Hf4 Pd1 in I4/mmm by r2SCAN meta-GGA => number of interstitial electrons per formula unit 0.37
Ag1 Cu2 Y5 in I4/mcm by r2SCAN meta-GGA => number of interstitial electrons per formula unit 0.12
Bi2 Ti1 Zr6 in P-62m by r2SCAN meta-GGA => number of interstitial electrons per formula unit 0.05
Ca2Cu in C2/m by r2SCAN meta-GGA => number of interstitial electrons per formula unit 0.14
Ca6Ga2O in P21/c by r2SCAN meta-GGA => number of interstitial electrons per formula unit 0.53
Mg9ZnGa2 in P4/mmm by r2SCAN meta-GGA => number of interstitial electrons per formula unit 0.72
Ga1 S4 Y6 in Cmcm by r2SCAN meta-GGA => number of interstitial electrons per formula unit 0.16
In2 N1 Y6 in Fm-3m by r2SCAN meta-GGA => number of interstitial electrons per formula unit 0.66
Co1 Mg2 Y1 in P-1 by r2SCAN meta-GGA => number of interstitial electrons per formula unit 0.11
In1 Mg11 Y1 in C2/m by r2SCAN meta-GGA => number of interstitial electrons per formula unit 4.84
Sr6Ca2La in P-1 by r2SCAN meta-GGA => number of interstitial electrons per formula unit 0.24
Ni6 Pr3 Si2 in Im-3m by r2SCAN meta-GGA => number of interstitial electrons per formula unit 0.11